Calculated properties

HfSnCl6 (hafnium tin chloride) in P-31c by DFT-HSE06 -> computed Eg^dir 4.21 eV, computed Eg (with SOC) 4.09 eV, computed minimum direct band gap with spin-orbit coupling 4.13 eV
zinc-blende gallium antimonide, complex of substitutional beryllium on the gallium site and substitutional beryllium on the gallium site (BeGa–BeGa) by DFT-HSE06 -> pair binding energy ((Be_Ga–Be_Ga)′′ from Be_Ga′ + Be_Ga′, positive = bound) -0.26 eV
ordered W0.25Mo0.75C in P-6m2 by r²SCAN+D3(BJ)-ATM -> ΔHf -0.23 eV atom⁻¹
PtAuTe4 (platinum gold telluride) in C2/m by r²SCAN+rVV10 -> compression modulus 61 GPa
intermetallic Pt3Rh in P63/mmc by HISS+SOC -> electronic DOS in a window of about ±0.2 eV centered on the Fermi energy 0.959 states/eV per atom
Cs2Te2S in P21 by r²SCAN+rVV10 -> volumetric mass density 4.55 g/cm3, formation energy with respect to competing phases 20 meV/atom, atomization energy per atom 2.89 eV atom⁻¹
intermetallic Ru4Zn3 in I4/mmm by DFT-r2SCAN -> volume per atom 13.6 Å3/atom
Cu2Pt3O8 (copper platinum oxide) in C2/m by r²SCAN+U -> electric field gradient Vzz at Cu -24.0 ×10²¹ V/m², asymmetry parameter of the electric field gradient at Cu 0.09, Cu quadrupolar coupling constant CQ (absolute value) 128 MHz, position of the highest-frequency peak in the copper NQR spectrum 64.0 MHz
LaMg2Pd4Zn in R-3m by DFT-r2SCAN -> Bader partial charge averaged over La sites 1.51 e, Bader partial charge averaged over Mg sites 1.54 e, Bader partial charge averaged over Pd sites -1.23 e, Bader partial charge averaged over Zn sites 0.33 e
intermetallic WPdPt in Imm2 by DFT-r2SCAN -> ħω_p 5.56 eV, rms Fermi velocity ⟨v_F²⟩^(1/2) 5.74 ×10⁵ m/s, resistivity–mean free path product (ρλ) 9.86 ×10⁻¹⁶ Ω m², lowest plasma frequency ωp 3.52 eV, maximum Drude plasma frequency 7.39 eV, ρλ along the most favorable axis 5.94 ×10⁻¹⁶ Ω m²
Nd3NS3 in Pnma by DFT-r2SCAN -> modulus of rigidity 32.5 GPa, modulus of elasticity in tension 82.6 GPa, lateral contraction ratio ν 0.27, volumetric mass density 5.53 g/cm3, modulus of hydrostatic compression 57.1 GPa, universal anisotropy factor AU 0.36
HfZr2SSe5 in P3m1 by r²SCAN+D3(BJ) -> direction-averaged hole mass mh (harmonic mean) 0.290 m_e
SrSnS2 in P21/m, (100) surface, 4.2 Å film by DFT-r2SCAN -> computed direct band gap 2.381 eV
C15 UMn2 by DFT-r2SCAN -> computed Eg (with SOC) 0.00 eV; vs experiment: band gap 0 eV (MgCu2 type, metallic, no gap)
P4Se2S3 in C2/c by r²SCAN+D3(BJ) (remark: doubtful) -> imaginary refractive index (589 nm) 0.798
Y3RhIr2Zn3 in P-62m by DFT-r2SCAN -> λ_dip (reflectance) 390 nm, reflectance at the local minimum of the reflection spectrum 54 %
A15 Nb3Bi by PET-OMAD-S (machine-learned potential) -> ΔHf -0.03 eV atom⁻¹
CaMnSi2O6 in R-3, -3% uniaxial strain along [11-20], other dimensions held by DFT-PBEsol -> softest optical mode frequency at q = 0 (negative if unstable) 84.94 cm^-1
ordered WTe0.5Se0.5S in Pm by r²SCAN+rVV10 -> volumetric mass density 8.40 g/cm3, formation energy with respect to competing phases 30 meV/atom, atomization energy per atom 5.30 eV atom⁻¹
LiGeSbTe3 in P3m1 by DFT-r2SCAN -> ΔHf -0.33 eV atom⁻¹
Rb2AgAlSb2 (rubidium silver aluminum antimonide) in Ibam by r²SCAN+rVV10 -> m*h,∥c 0.27 m_e, hole effective mass along a 0.40 m_e, mh* (∥ b) 12 m_e
YBiO4 in C2/c, at 600 K by DFT-r2SCAN -> force from third-order IFCs as % of that from second-order IFCs at classical thermal displacements 22, percent 4-phonon contribution to τ⁻¹ of heat-carrying phonons 11, coherences' conductivity κC as a percentage of total lattice thermal conductivity 23
CrVO3 in R-3, at 600 K by r²SCAN+U -> heat-carrier mean free path (median) 24 nm, median vg of heat-carrying phonons 4.3 km s⁻¹, median phonon lifetime (heat-carrying modes) 4.9 ps
ordered TiIrSi0.5Ge0.5 in P-6m2 by r²SCAN+SOC -> electronic DOS in a window of about ±0.4 eV centered on the Fermi energy 0.623 states/eV per atom